At the DFT-r2SCAN level, Ti2Nb3Si4 (P21/c) shows a partial DOS of Ti 3d states at E<sub>F</sub> per eV and Ti atom of 0.71, a partial DOS of Nb 4d states at E<sub>F</sub> per eV and Nb atom of 0.49 and a partial DOS of Si 3p states at E<sub>F</sub> per eV and Si atom of 0.070. According to DFT-r2SCAN, monoclinic Ga<sub>5</sub>Ag<sub>7</sub> (C2/m, monoclinic) has a partial DOS of Ag 4d states at E<sub>F</sub> per eV and Ag atom of 0.052, a partial DOS of Ga 4s states at E<sub>F</sub> per eV and Ga atom of 0.12 and a partial DOS of Ga 4p states at E<sub>F</sub> per eV and Ga atom of 0.35. According to DFT-r2SCAN, cubic Ti<sub>3</sub>CuSr<sub>4</sub>O<sub>12</sub> (Im-3m, cubic) has a partial DOS of Sr 4d states at E<sub>F</sub> per eV and Sr atom of 0.015, a partial DOS of Cu 3d states at E<sub>F</sub> per eV and Cu atom of 0.30, a partial DOS of Ti 3d states at E<sub>F</sub> per eV and Ti atom of 0.016 and a partial DOS of O 2p states at E<sub>F</sub> per eV and O atom of 0.44. According to DFT-r2SCAN, monoclinic Ga<sub>2</sub>RhLa<sub>2</sub> (C2/m, monoclinic) has a partial DOS of La 5d states at E<sub>F</sub> per eV and La atom of 0.94, a partial DOS of La 4f states at E<sub>F</sub> per eV and La atom of 0.12, a partial DOS of Rh 4d states at E<sub>F</sub> per eV and Rh atom of 0.48, a partial DOS of Ga 4s states at E<sub>F</sub> per eV and Ga atom of 0.038 and a partial DOS of Ga 4p states at E<sub>F</sub> per eV and Ga atom of 0.50. At the DFT-r2SCAN level, orthorhombic GaNi<sub>5</sub>B<sub>2</sub> (Immm, orthorhombic) shows a partial DOS of Ni 3d states at E<sub>F</sub> per eV and Ni atom of 0.44, a partial DOS of Ga 4s states at E<sub>F</sub> per eV and Ga atom of 0.046, a partial DOS of Ga 4p states at E<sub>F</sub> per eV and Ga atom of 0.34 and a partial DOS of B 2p states at E<sub>F</sub> per eV and B atom of 0.23. At the DFT-r2SCAN level, orthorhombic Ru<sub>2</sub>WTa<sub>3</sub> (Imma, orthorhombic) shows a partial DOS of Ta 5d states at E<sub>F</sub> per eV and Ta atom of 0.53, a partial DOS of W 5d states at E<sub>F</sub> per eV and W atom of 0.20 and a partial DOS of Ru 4d states at E<sub>F</sub> per eV and Ru atom of 0.62. At the DFT-r2SCAN level, tetragonal Pd<sub>6</sub>NiTa<sub>2</sub> (P4<sub>2</sub>/mnm, tetragonal) shows a partial DOS of Ta 5d states at E<sub>F</sub> per eV and Ta atom of 0.79, a partial DOS of Ni 3d states at E<sub>F</sub> per eV and Ni atom of 0.43 and a partial DOS of Pd 4d states at E<sub>F</sub> per eV and Pd atom of 0.20. According to DFT-r2SCAN, triclinic ZnAu<sub>3</sub>Pd<sub>2</sub> (P-1, triclinic) has a partial DOS of Pd 4d states at E<sub>F</sub> per eV and Pd atom of 0.33, a partial DOS of Au 5d states at E<sub>F</sub> per eV and Au atom of 0.097 and a partial DOS of Zn 3d states at E<sub>F</sub> per eV and Zn atom of 0.006. At the DFT-r2SCAN level, tetragonal MoW<sub>6</sub>V (P4/mmm, tetragonal) shows a partial DOS of V 3d states at E<sub>F</sub> per eV and V atom of 0.54, a partial DOS of W 5d states at E<sub>F</sub> per eV and W atom of 0.28 and a partial DOS of Mo 4d states at E<sub>F</sub> per eV and Mo atom of 0.31. At the DFT-r2SCAN level, orthorhombic AuSr<sub>3</sub>Si<sub>2</sub> (Pnma, orthorhombic) shows a partial DOS of Sr 4d states at E<sub>F</sub> per eV and Sr atom of 0.29, a partial DOS of Au 5d states at E<sub>F</sub> per eV and Au atom of 0.18 and a partial DOS of Si 3p states at E<sub>F</sub> per eV and Si atom of 0.88. According to DFT-r2SCAN, tetragonal Al<sub>3</sub>Pd<sub>12</sub>W (P4/mmm, tetragonal) has a partial DOS of W 5d states at E<sub>F</sub> per eV and W atom of 0.97, a partial DOS of Pd 4d states at E<sub>F</sub> per eV and Pd atom of 0.39 and a partial DOS of Al 3p states at E<sub>F</sub> per eV and Al atom of 0.18. According to DFT-r2SCAN, orthorhombic Zr<sub>2</sub>Mg<sub>3</sub>Sc<sub>2</sub> (Cmmm, orthorhombic) has a partial DOS of Sc 3d states at E<sub>F</sub> per eV and Sc atom of 0.74 and a partial DOS of Zr 4d states at E<sub>F</sub> per eV and Zr atom of 1.14. At the DFT-r2SCAN level, tetragonal Ga<sub>4</sub>Cu<sub>3</sub>NiCa<sub>2</sub> (P-4m2, tetragonal) shows a partial DOS of Ca 3d states at E<sub>F</sub> per eV and Ca atom of 0.41, a partial DOS of Ni 3d states at E<sub>F</sub> per eV and Ni atom of 0.65, a partial DOS of Cu 3d states at E<sub>F</sub> per eV and Cu atom of 0.11, a partial DOS of Ga 4s states at E<sub>F</sub> per eV and Ga atom of 0.049 and a partial DOS of Ga 4p states at E<sub>F</sub> per eV and Ga atom of 0.53. According to DFT-r2SCAN, Sc2Zn16Sn (R3m) has a partial DOS of Sc 3d states at E<sub>F</sub> per eV and Sc atom of 0.78, a partial DOS of Zn 3d states at E<sub>F</sub> per eV and Zn atom of 0.006, a partial DOS of Sn 5s states at E<sub>F</sub> per eV and Sn atom of 0.035 and a partial DOS of Sn 5p states at E<sub>F</sub> per eV and Sn atom of 0.17. At the r2SCAN+U level, CuMn3Fe8O16 (R3m) shows a partial DOS of Cu 3d states at E<sub>F</sub> per eV and Cu atom of 2.12, a partial DOS of Mn 3d states at E<sub>F</sub> per eV and Mn atom of 0.010, a partial DOS of Fe 3d states at E<sub>F</sub> per eV and Fe atom of 0.016 and a partial DOS of O 2p states at E<sub>F</sub> per eV and O atom of 0.087. At the DFT-r2SCAN level, tetragonal AlCu<sub>2</sub>Hf<sub>2</sub> (P4/mbm, tetragonal) shows a partial DOS of Hf 5d states at E<sub>F</sub> per eV and Hf atom of 0.85, a partial DOS of Cu 3d states at E<sub>F</sub> per eV and Cu atom of 0.12 and a partial DOS of Al 3p states at E<sub>F</sub> per eV and Al atom of 0.17. According to DFT-r2SCAN, tetragonal AlY<sub>8</sub> (I4/mmm, tetragonal) has a partial DOS of Y 4d states at E<sub>F</sub> per eV and Y atom of 1.01 and a partial DOS of Al 3p states at E<sub>F</sub> per eV and Al atom of 0.43. At the DFT-r2SCAN level, BaSrGa (C2/m) shows a partial DOS of Ba 5d states at E<sub>F</sub> per eV and Ba atom of 0.64, a partial DOS of Sr 4d states at E<sub>F</sub> per eV and Sr atom of 0.48, a partial DOS of Ga 4s states at E<sub>F</sub> per eV and Ga atom of 0.044 and a partial DOS of Ga 4p states at E<sub>F</sub> per eV and Ga atom of 0.65. According to DFT-r2SCAN, Tb6Ni2Sn (Immm) has a partial DOS of Tb 5d states at E<sub>F</sub> per eV and Tb atom of 0.89, a partial DOS of Ni 3d states at E<sub>F</sub> per eV and Ni atom of 0.41, a partial DOS of Sn 5s states at E<sub>F</sub> per eV and Sn atom of 0.034 and a partial DOS of Sn 5p states at E<sub>F</sub> per eV and Sn atom of 0.29. According to DFT-r2SCAN, HfTi2V (P4/mmm) has a partial DOS of Hf 5d states at E<sub>F</sub> per eV and Hf atom of 0.89, a partial DOS of Ti 3d states at E<sub>F</sub> per eV and Ti atom of 1.17 and a partial DOS of V 3d states at E<sub>F</sub> per eV and V atom of 0.42. At the DFT-r2SCAN level, monoclinic Ni<sub>8</sub>CoFe<sub>2</sub> (C2/m, monoclinic) shows a partial DOS of Fe 3d states at E<sub>F</sub> per eV and Fe atom of 0.51, a partial DOS of Co 3d states at E<sub>F</sub> per eV and Co atom of 0.54 and a partial DOS of Ni 3d states at E<sub>F</sub> per eV and Ni atom of 0.77. According to DFT-r2SCAN, tetragonal Ir<sub>2</sub>Mg<sub>2</sub>Si (P4/mbm, tetragonal) has a partial DOS of Ir 5d states at E<sub>F</sub> per eV and Ir atom of 0.53 and a partial DOS of Si 3p states at E<sub>F</sub> per eV and Si atom of 0.34. At the DFT-r2SCAN level, tetragonal Sn<sub>2</sub>GaCa (I4/mmm, tetragonal) shows a partial DOS of Ca 3d states at E<sub>F</sub> per eV and Ca atom of 0.35, a partial DOS of Ga 4s states at E<sub>F</sub> per eV and Ga atom of 0.090, a partial DOS of Ga 4p states at E<sub>F</sub> per eV and Ga atom of 0.24, a partial DOS of Sn 5s states at E<sub>F</sub> per eV and Sn atom of 0.073 and a partial DOS of Sn 5p states at E<sub>F</sub> per eV and Sn atom of 0.42. At the DFT-r2SCAN level, MgTiNiIr (F-43m) shows a partial DOS of Ti 3d states at E<sub>F</sub> per eV and Ti atom of 0.77, a partial DOS of Ni 3d states at E<sub>F</sub> per eV and Ni atom of 0.93 and a partial DOS of Ir 5d states at E<sub>F</sub> per eV and Ir atom of 0.35. According to DFT-r2SCAN, tetragonal Pd<sub>6</sub>RhTa (I4/mmm, tetragonal) has a partial DOS of Ta 5d states at E<sub>F</sub> per eV and Ta atom of 0.20, a partial DOS of Rh 4d states at E<sub>F</sub> per eV and Rh atom of 1.43 and a partial DOS of Pd 4d states at E<sub>F</sub> per eV and Pd atom of 0.61. According to DFT-r2SCAN, tetragonal Fe<sub>2</sub>MnCr (P4mm, tetragonal) has a partial DOS of Cr 3d states at E<sub>F</sub> per eV and Cr atom of 0.45, a partial DOS of Mn 3d states at E<sub>F</sub> per eV and Mn atom of 0.30 and a partial DOS of Fe 3d states at E<sub>F</sub> per eV and Fe atom of 0.65. At the DFT-r2SCAN level, monoclinic Al<sub>3</sub>CuLa<sub>3</sub> (C2/m, monoclinic) shows a partial DOS of La 5d states at E<sub>F</sub> per eV and La atom of 0.80, a partial DOS of La 4f states at E<sub>F</sub> per eV and La atom of 0.10, a partial DOS of Cu 3d states at E<sub>F</sub> per eV and Cu atom of 0.11 and a partial DOS of Al 3p states at E<sub>F</sub> per eV and Al atom of 0.44. According to DFT-r2SCAN, MnCoB3 (Cmcm) has a partial DOS of Mn 3d states at E<sub>F</sub> per eV and Mn atom of 0.46, a partial DOS of Co 3d states at E<sub>F</sub> per eV and Co atom of 0.63 and a partial DOS of B 2p states at E<sub>F</sub> per eV and B atom of 0.11. At the DFT-r2SCAN level, monoclinic CuPtLa<sub>2</sub> (P2<sub>1</sub>/m, monoclinic) shows a partial DOS of La 5d states at E<sub>F</sub> per eV and La atom of 1.25, a partial DOS of La 4f states at E<sub>F</sub> per eV and La atom of 0.12, a partial DOS of Pt 5d states at E<sub>F</sub> per eV and Pt atom of 0.15 and a partial DOS of Cu 3d states at E<sub>F</sub> per eV and Cu atom of 0.073. According to DFT-r2SCAN, orthorhombic Pt<sub>3</sub>PdSi<sub>2</sub> (Pmc2<sub>1</sub>, orthorhombic) has a partial DOS of Pd 4d states at E<sub>F</sub> per eV and Pd atom of 0.10, a partial DOS of Pt 5d states at E<sub>F</sub> per eV and Pt atom of 0.10 and a partial DOS of Si 3p states at E<sub>F</sub> per eV and Si atom of 0.18. At the DFT-r2SCAN level, orthorhombic In<sub>5</sub>Rh (Pmma, orthorhombic) shows a partial DOS of Rh 4d states at E<sub>F</sub> per eV and Rh atom of 0.34, a partial DOS of In 5s states at E<sub>F</sub> per eV and In atom of 0.084 and a partial DOS of In 5p states at E<sub>F</sub> per eV and In atom of 0.24. At the DFT-r2SCAN level, LaY2Pd9 (R-3m) shows a partial DOS of La 5d states at E<sub>F</sub> per eV and La atom of 0.55, a partial DOS of La 4f states at E<sub>F</sub> per eV and La atom of 0.042, a partial DOS of Y 4d states at E<sub>F</sub> per eV and Y atom of 0.49 and a partial DOS of Pd 4d states at E<sub>F</sub> per eV and Pd atom of 0.31.